Calculated properties

According to PET-OMAD-S (machine-learned potential), hexagonal Cs₆YSc₂As₃Se₃ in P6̄2m has a cell volume V of 615.8 Å³ and a number of formula units Z of 1.

At the DFT-r2SCAN level, cubic Mn₂TiGa in Fm3̄m shows a cell volume V (Z = 4) of 227.8 Å³ and a volume per atom of 14.24 Å³.

At the PET-OMAD-S (machine-learned potential) level, hexagonal ScTi₆V in P6̄m2 shows a cell volume V (8 atoms) of 134.6 Å³ and a volume per atom of 16.82 Å³.

At the HSE06+D3 level, L12 trinickel aluminide shows a volume of the conventional unit cell (4 atoms) of 42.48 Å³.

According to SevenNet-0 (machine-learned potential), orthorhombic Hf₃Sn in Cmcm (remark: doubtful) has a cell volume of 350.4 Å³, a number of atoms in the cell of 16 and a volume per atom of 21.90 Å³.

According to DFT-r2SCAN, hexagonal GdRhIn in P6̄2m has a unit cell volume of 193.0 Å³ and a number of atoms in the cell of 9.

At the DFT-PBEsol level, tetragonal Hg₈Ag in I4/mmm shows a volume of the conventional unit cell of 399.5 Å³ and a number of formula units Z of 2.

At the DFT-r2SCAN level, monoclinic CaEu₂Al₂Ge₄ in C2/m shows a cell volume V (Z = 2) of 409.3 Å³ and a volume per atom of 22.74 Å³.

At the MACE-MPA-0 (machine-learned potential) level, SiGe in P3m1 shows a unit cell volume of 173.9 Å³ and a number of formula units Z of 4.

According to MACE-MPA-0 (machine-learned potential), tetragonal ReNi₈ in I4/mmm has a cell volume (Z = 2) of 204.2 Å³.

At the PET-MAD-S 1.6+D3(BJ) (machine-learned potential) level, trigonal BaCa₂As₂ in P3̄m1 shows a unit-cell volume (5 atoms) of 161.7 Å³.

At the EAM (force field) level, hcp Ta in P63/mmc (remark: doubtful: it relaxed to a cell whose proportions differ from the given one's by over 8%) shows a unit cell volume of 35.49 Å³ and a number of atoms in the cell of 2.